Q: What does DFT-r2SCAN give for CCa2Co2Ge2 (C2/m)?
A: The electron occupation of the 2p subshell per carbon atom is 3.4 and the centroid of the occupied C 2p PDOS (EF = 0) is -3.93 eV.

Q: What does r2SCAN+rVV10 give for Ba6I2SnTe3 (C2/m)?
A: The electron occupation of the 5p subshell per barium atom is 6.0, the normalized first moment of the occupied Ba 5p projected density of states about the VBM is -14.10 eV, the electron occupation of the 5s subshell per tin atom is 1.7, the normalized first moment of the occupied Sn 5s projected density of states about the VBM is -5.74 eV, the electron occupation of the 5p subshell per tin atom is 4.6 and the normalized first moment of the occupied Sn 5p projected density of states about the VBM is -0.23 eV.

Q: What does r2SCAN+rVV10 give for thallium uranium plutonium selenide (Tl3U2PuSe6) (C2/m)?
A: The electron occupation of the 6s subshell per thallium atom is 1.9, the normalized first moment of the occupied Tl 6s projected density of states about the VBM is -5.60 eV, the electron occupation of the 6p subshell per thallium atom is 0.9, the electron occupation of the 6d subshell per uranium atom is 2.1, the electron occupation of the 5f subshell per uranium atom is 3.1 and the normalized first moment of the occupied U 5f projected density of states about the VBM is -0.57 eV.

Q: What does DFT-r2SCAN give for platinum bismuth antimonide (Pt3Bi2Sb2) (P2_1/c)?
A: The electron occupation of the 5s subshell per antimony atom is 1.7, the centroid of the occupied Sb 5s PDOS (EF = 0) is -9.72 eV, the electron occupation of the 5p subshell per antimony atom is 3.2 and the centroid of the occupied Sb 5p PDOS (EF = 0) is -3.82 eV.

Q: What does r2SCAN+rVV10 give for C8H12N6NiO2S2 (P2_1/c)?
A: The electron occupation of the 3d subshell per nickel atom is 8.2, the normalized first moment of the occupied Ni 3d projected density of states about the VBM is -1.49 eV, the electron occupation of the 2p subshell per carbon atom is 2.8, the normalized first moment of the occupied C 2p projected density of states about the VBM is -5.23 eV, the electron occupation of the 2p subshell per oxygen atom is 4.9 and the normalized first moment of the occupied O 2p projected density of states about the VBM is -3.35 eV.

Q: What does DFT-r2SCAN give for YbGa4 intermetallic (C2/m)?
A: The electron occupation of the 5d subshell per ytterbium atom is 1.7, the centroid of the occupied Yb 5d PDOS (EF = 0) is -4.32 eV, the electron occupation of the 4f subshell per ytterbium atom is 13.8, the centroid of the occupied Yb 4f PDOS (EF = 0) is -0.49 eV, the electron occupation of the 4s subshell per gallium atom is 0.9 and the centroid of the occupied Ga 4s PDOS (EF = 0) is -7.14 eV.

Task: estimate the DFT-r2SCAN result for YMg2Al9 intermetallic (R-3m).
Answer: electron occupation of the 4d subshell per yttrium atom 2.3, centroid of the occupied Y 4d PDOS (EF = 0) -2.12 eV, electron occupation of the 3p subshell per aluminum atom 2.3 and centroid of the occupied Al 3p PDOS (EF = 0) -3.89 eV

Task: estimate the DFT-r2SCAN result for lead magnesium tungsten oxide (Pb2MgWO6) (Fm-3m).
Answer: electron occupation of the 6s subshell per lead atom 1.9, normalized first moment of the occupied Pb 6s projected density of states about the VBM -5.74 eV, electron occupation of the 6p subshell per lead atom 0.8, normalized first moment of the occupied Pb 6p projected density of states about the VBM -3.29 eV, electron occupation of the 5d subshell per tungsten atom 3.0 and normalized first moment of the occupied W 5d projected density of states about the VBM -4.47 eV

Q: What does DFT-r2SCAN give for Mg4Zr5 (I4/mmm)?
A: The electron occupation of the 4d subshell per zirconium atom is 3.4 and the centroid of the occupied Zr 4d PDOS (EF = 0) is -1.17 eV.

Q: What does r2SCAN+U give for AuCrO8S2 (C2/m)?
A: The electron occupation of the 2p subshell per oxygen atom is 4.9 and the normalized first moment of the occupied O 2p projected density of states about the VBM is -4.57 eV.

Task: estimate the DFT-r2SCAN result for Cu5Au intermetallic (P4/mmm).
Answer: electron occupation of the 3d subshell per copper atom 9.8, centroid of the occupied Cu 3d PDOS (EF = 0) -2.90 eV, electron occupation of the 5d subshell per gold atom 9.7 and centroid of the occupied Au 5d PDOS (EF = 0) -5.09 eV

Task: estimate the DFT-r2SCAN result for lanthanum gold zinc germanide (LaAuZnGe2) (I-4m2).
Answer: electron occupation of the 5d subshell per lanthanum atom 2.2, centroid of the occupied La 5d PDOS (EF = 0) -3.20 eV, electron occupation of the 4f subshell per lanthanum atom 0.2, centroid of the occupied La 4f PDOS (EF = 0) -1.82 eV, electron occupation of the 5d subshell per gold atom 9.6 and centroid of the occupied Au 5d PDOS (EF = 0) -5.72 eV